Calculated properties

formula; symmetry; theory; result
MgAlSiN3; P21; DFT-HSE06; "cell volume V 126.0 Å³; number of atoms in the cell 12"
tetragonal Sn4S2SeTe; P4mm; DFT-r2SCAN; "cell volume V 223.3 Å³; number of formula units Z 1"
In3GaP3Sb; Pmm2; DFT-HSE06; "cell volume V 210.0 Å³; number of atoms in the cell 8; volume per atom 26.25 Å³"
Y2RuMnO6; Fm-3m; DFT (LDA); "cell volume V 427.8 Å³; number of atoms in the cell 40"